Simulation summary

PET-MAD-S 1.6 (machine-learned potential) run on As2Ca2GePd4Si in Amm2 finished: transverse speed of sound in a polycrystal = 2.160 km/s, elastic Debye temperature = 273.6 K
r2SCAN meta-GGA run on P4PtSi4 in P1 finished: elastic constant (C44) = 67.6 GPa, elastic constant (C55) = 87.8 GPa, elastic constant (C66) = 80.3 GPa, elastic constant (C14) = -7.3 GPa, elastic constant (C15) = 14.4 GPa, elastic constant (C16) = 1.2 GPa
HSE06 hybrid DFT run on F3O3V2 in P1 finished: sizes of the largest moments within atomic spheres (V) = 0.73 μB, sizes of the largest moments within atomic spheres (O) = 0.12 μB
r2SCAN meta-GGA run on InPt4Sn3Y2 in P-4m2 finished: electrons per atom (filled shells, Y 4d) = 1.9, band centre from the Fermi level (filled shells, Y 4d) = -2.36 eV, electrons per atom (filled shells, Pt 5d) = 9.1, band centre from the Fermi level (filled shells, Pt 5d) = -3.60 eV, electrons per atom (filled shells, In 5s) = 1.1, band centre from the Fermi level (filled shells, In 5s) = -6.32 eV